Ti6TaIn [R-3m] | r2SCAN | conventional cell volume (hexagonal axes) 436.1 Å³ | number of atoms in the cell 24
BaMg2Ge2 [I4/mmm] | LDA | cell volume V (Z = 2) 234.5 Å³ | volume per atom 23.45 Å³
SnSi2 [P6/mmm] | MACE-MPA-0 (machine-learned potential) | conventional cell volume (Z = 1) 62.18 Å³ | volume per atom 20.73 Å³
Cs2PbSnI6 [P4/mmm] | PBE | unit-cell volume (Z = 1) 513.8 Å³
Ti5Nb [P-62m] | r2SCAN | unit cell volume (Z = 1) 105.0 Å³
PtPdCdIn [Pmmm] | PET-OMAD-S (machine-learned potential) | unit cell volume 67.51 Å³ | number of atoms in the cell 4
P2Se [P21/m] | HSE06+D3(BJ) | unit-cell volume 117.0 Å³ | number of formula units Z 2
CuAu-ordered InGaP2 | PET-MAD-S 1.6 (machine-learned potential) | cell volume 91.48 Å³ | number of formula units Z 1
Al3GaPNAs2 [Amm2] | vdW-DF-cx | unit cell volume (Z = 2) 310.2 Å³
Pt3InAs5 [P21/c] | r2SCAN+rVV10 | volume of the unit cell 674.3 Å³ | number of atoms in the cell 36 | volume per atom 18.73 Å³
TiSeS [Pmn21] | r2SCAN+rVV10 | cell volume V (12 atoms) 253.1 Å³
GaAlO3 [Pm-3m] | MACE-MPA-0 (machine-learned potential) | cell volume V 51.13 Å³ | number of formula units Z 1 | volume per atom 10.23 Å³
2H-SiC [P63mc] | PET-OMat-S (machine-learned potential) | cell volume (4 atoms) 42.01 Å³
HfZrSe2Te2 [P2/m] | r2SCAN | volume of the conventional unit cell 179.2 Å³ | number of formula units Z 1
Fe17Ni12 [I-43m] | r2SCAN | unit-cell volume (Z = 2) 665.8 Å³
Ba2GaSb2 [Ibam] | r2SCAN+rVV10 | cell volume V (Z = 4) 724.4 Å³